Computed values

orthorhombic TiHf3C4 [Cmmm, No. 65] by MACE-MPA-0 (machine-learned potential) → unit-cell volume 193.2 Å³, number of formula units Z 2
GeSi2O6 [C2] by SevenNet-l3i5 (machine-learned potential) → cell volume (Z = 2) 245.7 Å³
trigonal Al6As2PSb3 [P31m, No. 157] by DFT-PBE → volume of the conventional unit cell 314.3 Å³, number of atoms in the cell 12, volume per atom 26.19 Å³
WMnFeB2 [Cmmm] by DFT-r2SCAN → cell volume 198.4 Å³, number of formula units Z 4
tetragonal Pd9SrSb2 [I4_1/amd, No. 141] by DFT-r2SCAN → volume of the conventional unit cell (48 atoms) 863.0 Å³
InBrF [C2/m] by rev-vdW-DF2 → volume of the conventional unit cell 307.6 Å³, number of atoms in the cell 12, volume per atom 25.64 Å³
LaRhAs [I41md] by DFT-PBEsol → unit-cell volume (12 atoms) 256.5 Å³
orthorhombic PtV3B4 [Pmmm, No. 47] by PET-OMat-S (machine-learned potential) → cell volume V 75.94 Å³, number of atoms in the cell 8, volume per atom 9.493 Å³
monoclinic Co2Mn2As3S [Pm, No. 6] by DFT-PBE → cell volume (8 atoms) 107.7 Å³
hexagonal Sr3Ba3As4P2 [P-62m, No. 189] by DFT-r2SCAN → unit cell volume 393.5 Å³, number of formula units Z 1
TlCuScSe3 [P21/m] by r²SCAN+rVV10 → unit cell volume 290.6 Å³, number of formula units Z 2, volume per atom 24.22 Å³
Mo3WS8 [Imm2] by r²SCAN+D3(BJ) → unit cell volume 430.0 Å³, number of formula units Z 2, volume per atom 17.92 Å³
cubic CoAl2Ru [Fm-3m, No. 225] by DFT-PBE → cell volume V (Z = 4) 202.1 Å³
triclinic GeH2As2O8·H2O [P1, No. 1] by r²SCAN+rVV10 → unit-cell volume (16 atoms) 175.5 Å³
orthorhombic GaW6Ti [Amm2, No. 38] by PET-OMat-S (machine-learned potential) → conventional cell volume 256.6 Å³, number of atoms in the cell 16, volume per atom 16.04 Å³
orthorhombic Sn5Co6Sm3 [Immm, No. 71] by DFT-PBE → volume of the unit cell 530.9 Å³, number of atoms in the cell 28